Calculated properties

1. PtIn6Si2O9 (Fm-3m, #225), free holes: r2SCAN + spin-orbit coupling thermopower at 300 K for a doping level of 1e+18 cm⁻³ 738 μV K⁻¹, thermopower at 300 K for a doping level of 1e+19 cm⁻³ 540 μV K⁻¹, thermopower at 300 K for a doping level of 1e+20 cm⁻³ 343 μV K⁻¹, thermopower at 300 K for a doping level of 1e+21 cm⁻³ 153 μV K⁻¹
2. Zn3BeO4 (Pmn2_1, #31), mobile electrons: HSE06 + spin-orbit coupling thermopower at 300 K for a doping level of 1e+18 cm⁻³ -348 μV K⁻¹, thermopower at 300 K for a doping level of 1e+19 cm⁻³ -164 μV K⁻¹, thermopower at 300 K for a doping level of 1e+20 cm⁻³ -46 μV K⁻¹
3. sodium tellurate (Pbcn, #60), free holes: HSE06 + spin-orbit coupling (remark: The holes are so heavy that they may hop rather than move in bands, which the calculation assumes) thermopower at 300 K for a doping level of 1e+18 cm⁻³ 686 μV K⁻¹, thermopower at 300 K for a doping level of 1e+19 cm⁻³ 488 μV K⁻¹, thermopower at 300 K for a doping level of 1e+20 cm⁻³ 294 μV K⁻¹, thermopower at 300 K for a doping level of 1e+21 cm⁻³ 125 μV K⁻¹
4. chalcopyrite silver indium telluride, mobile electrons: HSE06 + spin-orbit coupling thermopower at 300 K for a doping level of 1e+18 cm⁻³ -184 μV K⁻¹, thermopower at 300 K for a doping level of 1e+19 cm⁻³ -60 μV K⁻¹
5. MgCd2ZnSe4 (I-4, #82), free holes: HSE06 + spin-orbit coupling thermopower at 300 K for a doping level of 1e+18 cm⁻³ 524 μV K⁻¹, thermopower at 300 K for a doping level of 1e+19 cm⁻³ 328 μV K⁻¹, thermopower at 300 K for a doping level of 1e+20 cm⁻³ 150 μV K⁻¹, thermopower at 300 K for a doping level of 1e+21 cm⁻³ 49 μV K⁻¹
6. HfGeTe4 (Cmc21), holes: HSE06 + spin-orbit coupling thermopower at 300 K for a doping level of 1e+18 cm⁻³ 363 μV K⁻¹, thermopower at 300 K for a doping level of 1e+19 cm⁻³ 180 μV K⁻¹, thermopower at 300 K for a doping level of 1e+20 cm⁻³ 64 μV K⁻¹, thermopower at 300 K for a doping level of 1e+21 cm⁻³ 29 μV K⁻¹
7. zinc germanium nitride (P2_1/c, #14), free holes: HSE06 + spin-orbit coupling thermopower at 300 K for a doping level of 1e+18 cm⁻³ 614 μV K⁻¹, thermopower at 300 K for a doping level of 1e+19 cm⁻³ 416 μV K⁻¹, thermopower at 300 K for a doping level of 1e+20 cm⁻³ 223 μV K⁻¹, thermopower at 300 K for a doping level of 1e+21 cm⁻³ 78 μV K⁻¹
8. Ca2Sb2O2Se3 (C2/m, #12), mobile electrons: r2SCAN + spin-orbit coupling (remark: The undoped crystal's own electrons and holes change the coefficient by 10 μV/K or more up to 10¹⁸ per cm³ at 600 K and up to 10¹⁹ at 900 K, and the second set's often at heavier doping and lower temperature too. Those values hang on the gap, and on giving electrons and holes the same relaxation time. r2SCAN usually makes a gap too narrow. HSE06 gives these bands a gap of 0.63 eV) thermopower at 300 K for a doping level of 1e+18 cm⁻³ -462 μV K⁻¹, thermopower at 300 K for a doping level of 1e+19 cm⁻³ -268 μV K⁻¹, thermopower at 300 K for a doping level of 1e+20 cm⁻³ -106 μV K⁻¹, thermopower at 300 K for a doping level of 1e+21 cm⁻³ -51 μV K⁻¹
9. BaYAgS3 (Cmcm, #63), free holes: r2SCAN + spin-orbit coupling thermopower at 300 K for a doping level of 1e+18 cm⁻³ 492 μV K⁻¹, thermopower at 300 K for a doping level of 1e+19 cm⁻³ 300 μV K⁻¹, thermopower at 300 K for a doping level of 1e+20 cm⁻³ 149 μV K⁻¹, thermopower at 300 K for a doping level of 1e+21 cm⁻³ 65 μV K⁻¹
10. BaSrGa4O8 (Imm2, #44), mobile electrons: HSE06 + spin-orbit coupling thermopower at 300 K for a doping level of 1e+18 cm⁻³ -366 μV K⁻¹, thermopower at 300 K for a doping level of 1e+19 cm⁻³ -180 μV K⁻¹, thermopower at 300 K for a doping level of 1e+20 cm⁻³ -52 μV K⁻¹
11. TeSe3O (P1, #1), free holes: HSE06 + spin-orbit coupling thermopower at 300 K for a doping level of 1e+18 cm⁻³ 492 μV K⁻¹, thermopower at 300 K for a doping level of 1e+19 cm⁻³ 298 μV K⁻¹, thermopower at 300 K for a doping level of 1e+20 cm⁻³ 129 μV K⁻¹, thermopower at 300 K for a doping level of 1e+21 cm⁻³ 43 μV K⁻¹
12. silicon pyrophosphate (P2_1/c, #14), free holes: r2SCAN + spin-orbit coupling thermopower at 300 K for a doping level of 1e+18 cm⁻³ 649 μV K⁻¹, thermopower at 300 K for a doping level of 1e+19 cm⁻³ 451 μV K⁻¹, thermopower at 300 K for a doping level of 1e+20 cm⁻³ 256 μV K⁻¹, thermopower at 300 K for a doping level of 1e+21 cm⁻³ 88 μV K⁻¹
13. AuRhS2 (R-3m, #166), free holes: r2SCAN + spin-orbit coupling (remark: The undoped crystal's own electrons and holes change the coefficient by 10 μV/K or more up to 10¹⁸ per cm³ at 600 K and up to 10¹⁹ at 900 K, and the second set's often at heavier doping and lower temperature too. Those values, of which some even have their sign reversed, hang on the gap, and on giving electrons and holes the same relaxation time. r2SCAN usually makes a gap too narrow. HSE06 gives these bands a gap of 1.53 eV) thermopower at 300 K for a doping level of 1e+18 cm⁻³ 690 μV K⁻¹, thermopower at 300 K for a doping level of 1e+19 cm⁻³ 491 μV K⁻¹, thermopower at 300 K for a doping level of 1e+20 cm⁻³ 292 μV K⁻¹, thermopower at 300 K for a doping level of 1e+21 cm⁻³ 94 μV K⁻¹
14. tetragonal bismuth oxyiodide (P4/nmm, #129), free holes: HSE06 + spin-orbit coupling thermopower at 300 K for a doping level of 1e+18 cm⁻³ 675 μV K⁻¹, thermopower at 300 K for a doping level of 1e+19 cm⁻³ 477 μV K⁻¹, thermopower at 300 K for a doping level of 1e+20 cm⁻³ 284 μV K⁻¹, thermopower at 300 K for a doping level of 1e+21 cm⁻³ 119 μV K⁻¹
15. ZrSnTe4 (Cmc2_1, #36), mobile electrons: HSE06 + spin-orbit coupling thermopower at 300 K for a doping level of 1e+18 cm⁻³ -465 μV K⁻¹, thermopower at 300 K for a doping level of 1e+19 cm⁻³ -273 μV K⁻¹, thermopower at 300 K for a doping level of 1e+20 cm⁻³ -120 μV K⁻¹, thermopower at 300 K for a doping level of 1e+21 cm⁻³ -26 μV K⁻¹
16. Ba4PtTi2O10 (Cmce, #64), mobile electrons: HSE06 + spin-orbit coupling thermopower at 300 K for a doping level of 1e+18 cm⁻³ -622 μV K⁻¹, thermopower at 300 K for a doping level of 1e+19 cm⁻³ -423 μV K⁻¹, thermopower at 300 K for a doping level of 1e+20 cm⁻³ -228 μV K⁻¹, thermopower at 300 K for a doping level of 1e+21 cm⁻³ -73 μV K⁻¹